Computed values

monoclinic La2IrSn3 (No. 8); r2SCAN; nearest neighbours (Ir–Sn): 2.64 Å; nearest neighbours (La–Ir): 3.01 Å; nearest neighbours (La–Sn): 3.26 Å
monoclinic InAl2As3 (No. 9); r2SCAN+rVV10; bulk modulus: 71 GPa
orthorhombic LiFeGeO4 (No. 74); HSE06; sizes of the largest moments within atomic spheres (Fe): 4.05 μB; sizes of the largest moments within atomic spheres (O): 0.20 μB
trigonal BaTiV2O8 (No. 164), n-type carriers; r2SCAN with spin–orbit coupling; highest power factor over relaxation time (300 K): 11 ×10¹⁰ W/(m K² s); highest power factor over relaxation time (600 K): 25 ×10¹⁰ W/(m K² s); highest power factor over relaxation time (900 K): 35 ×10¹⁰ W/(m K² s)